1. Al2GaInSb4 (C2/m): MACE-MPA-0 (machine-learned potential) cell volume V (16 atoms) 401.9 Å³
2. Ge3Si4C3 (R3m): r2SCAN cell volume (hexagonal axes, Z = 3) 437.9 Å³
3. PtRuW2 (Pmmm): PBEsol unit cell volume 59.19 Å³, number of formula units Z 1
4. TiNiGe (Pnma): HISS unit cell volume (Z = 4) 160.9 Å³
5. ThBaNaF7 (P21/m): r2SCAN volume of the unit cell 304.4 Å³, number of atoms in the cell 20
6. Al2SnC (R-3m): MACE-MPA-0 (machine-learned potential) cell volume V (hexagonal axes, Z = 3) 194.4 Å³
7. Cd2Mn (P4/mmm): LDA (remark: not the ground state) volume of the unit cell 58.98 Å³, number of formula units Z 1, volume per atom 19.66 Å³
8. Al3Ru2 (I4/mmm): PBEsol volume of the conventional unit cell 134.6 Å³, number of atoms in the cell 10, volume per atom 13.46 Å³
9. Pd5Te3 (P2): r²SCAN+rVV10 unit cell volume (Z = 4) 653.8 Å³
10. B1 cadmium sulfide: r2SCAN conventional cell volume (8 atoms) 162.7 Å³
11. Ca2HfN2H (P-3m1): r2SCAN volume of the unit cell 81.48 Å³, number of atoms in the cell 6, volume per atom 13.58 Å³
12. MgTiAu2Si2 (P-6m2): r²SCAN+D3(BJ)-ATM conventional cell volume 99.25 Å³, number of atoms in the cell 6
13. zirconium monobromide (R-3m): rev-vdW-DF2 unit cell volume (hexagonal axes) 299.4 Å³, number of atoms in the cell 12
14. TiGeSi2N4O2 (P1): SevenNet-l3i5 (machine-learned potential) conventional cell volume 137.3 Å³, number of formula units Z 1
15. ordered Sn0.8Ge0.2Te (I4): PBEsol unit cell volume (20 atoms) 603.2 Å³
16. Ta3LaPb3O12 (R3m): AM05 cell volume V (hexagonal axes) 752.0 Å³, number of atoms in the cell 57
17. Rh2Ag5F12 (C2/m): r2SCAN unit-cell volume (Z = 2) 552.9 Å³
18. UCuKTe3 (Cmcm): r²SCAN+rVV10 unit cell volume (Z = 4) 755.5 Å³
19. AlIn4PSb4 (P4mm): PBEsol unit cell volume (10 atoms) 258.3 Å³
20. Mo2TiHfSi4 (Pm): PBEsol unit cell volume (8 atoms) 118.4 Å³
21. Al4GaZn3Fe4 (Imm2): PBEsol cell volume 298.4 Å³, number of atoms in the cell 24
22. C6H6MnO6S (Pnma): r²SCAN+rVV10 cell volume V (Z = 4) 864.8 Å³
23. CuPdLa2 (P4/mmm): r2SCAN cell volume (4 atoms) 97.89 Å³
24. NbCrN (P4/nmm): PBEsol unit cell volume (Z = 2) 65.39 Å³